DFT results

Compound  Symmetry  Theory  Result
Al6SbPAs4  Cm  r2SCAN meta-GGA  cell volume V 562.7 Å³; number of atoms in the cell 24
Zr2CdZn6  P6/mmm  SG4  cell volume V (Z = 1) 149.8 Å³
Sc7IrBr12  R-3  r2SCAN+rVV10  cell volume V (hexagonal axes) 1608 Å³; number of formula units Z 3; volume per atom 26.80 Å³
B19 WIr  -  r2SCAN+rVV10  cell volume V 59.52 Å³; number of formula units Z 2; volume per atom 14.88 Å³
W2MoB3  Cmcm  vdW-DF-cx  cell volume V (24 atoms) 247.7 Å³
CuInSb  P3m1  r2SCAN meta-GGA  cell volume V 67.87 Å³; number of formula units Z 1; volume per atom 22.62 Å³
LaRhAuSi  Cmcm  GGA-PBEsol  cell volume V (16 atoms) 315.2 Å³
chalcopyrite CuAlS2  -  HSEsol  cell volume V 290.4 Å³; number of atoms in the cell 16
NbN  I41md  GGA-PBE  cell volume V (8 atoms) 87.50 Å³
ordered Cs0.875Na0.125Te  Cm  PET-OMat-S+D3(BJ) (machine-learned potential)  cell volume V 1364 Å³; number of atoms in the cell 32
Cd2MgSSe2  P-3m1  r2SCAN meta-GGA  cell volume V 127.7 Å³; number of formula units Z 1
LuSe2  Pmmn  r2SCAN meta-GGA  cell volume V 131.7 Å³; number of atoms in the cell 6